According to PBEsol+DMFT at 600 K with a fixed double counting, TbTiSi (P4/nmm) (double counting: fixed, bands: pbesol, kelvin: 600) (remark: 4f levels left out) has a magnetic-ion contribution to the states at the poorer edge of the DMFT gap (0 if there is no gap or a wide band sets it) of 0.00 %.
According to r²SCAN+U, CaFe₃O(PO₄)₃ (P2₁/m, monoclinic) has a Pugh's ratio B/G of 2.10, a longitudinal wave velocity of 6.90 km/s, a shear sound velocity of 3.73 km/s, a Debye sound velocity vD of 4.16 km/s, a TD of 541 K and a glass limit of κ_lat of 1.5 W/mK.
At the DFT (r2SCAN) level, ScNiPtZn (I-4m2, tetragonal) shows a quadrupole asymmetry parameter for zinc of 0.00, a magnitude of e²qQ/h at the Zn site of 5.42 MHz and a maximum zinc nuclear quadrupole resonance (NQR) frequency of 1.63 MHz.
According to r²SCAN+U+rVV10, CsK2MnBr5 (I4/mcm) has a n(Br 4p) per atom summed over filled states of 5.7 and a centroid of the occupied Br 4p PDOS (E_VBM = 0) of -1.51 eV.
According to r²SCAN+rVV10 with HSE06 band edges, a cubic CdS(111)A/InSe(0001) [P-6m2] heterostructure has a VBO (CdS relative to InSe) of 0.24 eV and a CBO (CdS relative to InSe) of 1.25 eV.
According to DFT (r2SCAN), Ho₆WO₁₂ (R-3, rhombohedral) (at 600 K) has a phonon thermal conductivity along the a axis of 2.1 W/mK, a lattice thermal conductivity along the b axis of 2.1 W/mK and a lattice thermal conductivity κl in the c direction of 2.6 W/mK.
According to r²SCAN+rVV10, RbAg2SbS4 (I-42m) has an energy above hull (E_hull) of 12 meV/atom, a cohesive energy of the solid of 3.26 eV atom⁻¹, a ρ of 4.52 g/cm^3 and a formation energy per atom including spin-orbit coupling of -0.476 eV atom⁻¹.
At the N12 level, NiAuCu₂Sn₈ (I4/mmm, tetragonal) shows an electronic density of states near the Fermi level (within about 0.4 eV) of 0.428 states/eV per atom.